Computed values

Crystal & Space group & Case & Method & Result \\
\hline
potassium barium mercury antimonide KBaHgSb & P4$_{2}$/mmc & - & PBEsol & onset energy of strong light absorption (abs. coeff. 10/μm) 0.968 eV; power reflection coefficient at 589 nm 55.40 %; refractive index at 589 nm 3.200; refractive index at 193 nm 0.959; absorption index k at 193 nm 1.509 \\
calcium indium arsenide Ca$_{3}$In$_{2}$As$_{4}$ & Pnnm & $\mathrm{O_{As}}$ center, site 4g at 0.26 0.57 0 & r2SCAN+rVV10 with HSE06 band edges & number of unpaired electrons in the +1 charge state 0.00; number of unpaired electrons in the 0 charge state 1; number of unpaired electrons in the -1 charge state 0.00 \\